Within r2SCAN meta-GGA, the bismuth copper palladium oxide Bi2Cu3PdO7 (P2/m) is found to have a cell volume V (Z = 2) of 334.9 Å³.
the W-Co-Ni compound WCoNi2 (Pmmm) was studied in DFT (PBEsol) (remark: not the ground state), where its cell volume V (Z = 1) equals 46.35 Å³ and its volume per atom equals 11.59 Å³.
tenorite (CuO) was studied in vdW-DF-cx, where its cell volume V equals 86.40 Å³ and its number of atoms in the cell equals 8.
Within r2SCAN meta-GGA, the nickel platinum phosphide Ni5Pt6P (Immm) is found to have a cell volume V of 318.5 Å³ and a number of atoms in the cell of 24.
SbO2(OH)·H2O (Pc) was studied in r2SCAN+rVV10, where its cell volume V (16 atoms) equals 134.6 Å³.
ZrSnO4 (P2/c) was studied in CHGNet 0.3.0 (machine-learned potential), where its cell volume V (12 atoms) equals 174.5 Å³.
Within HSE06 hybrid DFT, the calcium zinc phosphide CaZn2P2 (P-3m1) is found to have a cell volume V of 96.40 Å³, a number of formula units Z of 1 and a volume per atom of 19.28 Å³.
Within SCAN+rVV10, MnFeAuAl3 (I4/mmm) (remark: doubtful) is found to have a cell volume V of 326.5 Å³ and a number of formula units Z of 4.